- CsLiPtSe3 (#194): vdW-DF-cx unit cell volume (Z = 2) 325.7 Å³, volume per atom 27.14 Å³